First-principles data

Task: estimate the DFT-r2SCAN result for Rb3Bi2Cl9 (P321).
Answer: unit cell volume 478.4 Å³ and number of formula units Z 1

Q: What does DFT-r2SCAN give for MnUF6 (R-3)?
A: The unit cell volume (hexagonal axes) is 440.9 Å³ and the number of formula units Z is 3.

Q: What does PET-OMat-S (machine-learned potential) give for Pb3Se2Te (P-3m1)?
A: The cell volume is 190.6 Å³ and the number of formula units Z is 1.

Task: estimate the GFN1-xTB (tight binding) result for SnPb7Se4Te4 (Pm).
Answer: cell volume 437.5 Å³, number of atoms in the cell 16 and volume per atom 27.34 Å³

Q: What does r2SCAN+rVV10 give for carbon diselenide (CSe2) (P63/mmc)?
A: The unit cell volume (Z = 2) is 99.15 Å³.

Task: estimate the DFT-PBEsol result for Zn2Cd2Se2TeS (P1).
Answer: unit cell volume 204.2 Å³, number of formula units Z 1 and volume per atom 25.52 Å³

Task: estimate the DFT-r2SCAN result for CaAg7Zn5 (Imm2).
Answer: volume of the unit cell (Z = 2) 443.8 Å³

Q: What does DFT-r2SCAN give for Sr3TiGeO7 (I4mm)?
A: The unit cell volume is 301.2 Å³ and the number of atoms in the cell is 24.

Task: estimate the DFT-r2SCAN result for calcite-type strontium carbonate.
Answer: volume of the conventional unit cell (hexagonal axes) 432.0 Å³, number of formula units Z 6 and volume per atom 14.40 Å³

Q: What does DFT-r2SCAN give for calcium magnesium oxide (CaMgO2) (P4/nmm)?
A: The cell volume V (Z = 2) is 101.1 Å³.

Task: estimate the r2SCAN+rVV10 result for HfSnPtSe6 (R3).
Answer: cell volume (hexagonal axes, Z = 3) 672.5 Å³

Q: What does DFT-r2SCAN give for Sr2ZnO3 (C2/c)?
A: The volume of the conventional unit cell is 723.4 Å³ and the number of atoms in the cell is 48.

Q: What does AM05 give for TiTa3 (Fm-3m)?
A: The cell volume V is 277.5 Å³ and the number of atoms in the cell is 16.

Q: What does HISS give for MoCrGaC (P-3m1)?
A: The cell volume (Z = 2) is 93.17 Å³ and the volume per atom is 11.65 Å³.

Q: What does SCAN+rVV10 give for Y6AlGaSe4 (C2/m)?
A: The volume of the unit cell is 588.3 Å³ and the number of formula units Z is 2.

Q: What does DFT-r2SCAN give for aluminate sodalite Sr4Al6O12Se?
A: The unit cell volume is 809.1 Å³ and the number of atoms in the cell is 46.